formula, space group, method, remark, total magnetic moment [μB per formula unit]
tetragonal perovskite SrSnO3, -, DFT-HSE06, -, 0.00
La2MgO4, Cmce, DFT-r2SCAN, -, 0.00
RaZr4S8, P2/m, DFT-r2SCAN, -, 0.00
CuFeNbO4, P4_322, DFT-r2SCAN, another spin order may be lower, 1.99
Fe2CoPd, P4/mmm, DFT-PBE, another spin order may be lower, 7.71
TiFe2In, P4/mmm, DFT (LDA), -, 0.65
HoBiIn2O6, Pmc2_1, DFT-r2SCAN, 4f moments left out, 0.00
Zr2Hg, I4/mmm, DFT-r2SCAN, -, 0.00
Na3Pd2Sb, Amm2, DFT-r2SCAN, -, 0.00
L12 Fe3Ni, Pm-3m, DFT-PBEsol, doubtful, 6.02
VSn2Pt2S10, P-3m1, r2SCAN+D3(BJ), another spin order may be lower, 1.04
NaCrO2, C2/m, LDA+U, -, 0.00
CsY14Zr7Ni14Si14Cl14, P-3, r2SCAN+rVV10, -, 0.00
Ti2NiB2, P4/mbm, DFT-r2SCAN, -, 0.00
CsScMnBr6, P312, DFT-r2SCAN, another spin order may be lower, 5.00
Zn3WN4, Pmn21, r2SCAN+rVV10, -, 0.00
Ti3B2C, Cmcm, r2SCAN+D4, -, 0.00
HfBr4, P2/c, r2SCAN+rVV10, -, 0.00
Na2ZnCuF6, Amm2, DFT-r2SCAN, another spin order may be lower, 1.0
2H-CuFeO2, P63/mmc, r2SCAN+U, -, 0.00
chalcopyrite AgGaSe2, I-42d, DFT-HSE06, -, 0.00
Cs2NaBiO3, R3m, HSEsol, -, 0.00
CrZrF6, I4/mmm, r2SCAN+U+rVV10, -, 0.00
LaMnCu2, P4/mmm, DFT-PBEsol, not the ground state, 3.91
Ba5Eu, Cmmm, DFT-r2SCAN, -, 8.36
HgMnSe2, P3m1, DFT-r2SCAN, other calculations of this phase find no net moment, 5.0
KMnOCl2, P4/mmm, r2SCAN+U+rVV10, -, 0.00
Cd4Se3S, Pmn2_1, r2SCAN+rVV10, -, 0.00
AcRhP, P6_3/mmc, r2SCAN+rVV10, -, 0.00
YNiAl3, Pnma, DFT-PBE, -, 0.00
AuGaTe2, I-42d, r2SCAN+rVV10, -, 0.00
Ba2NiAsO6, R-3m, r2SCAN+U, -, 0.00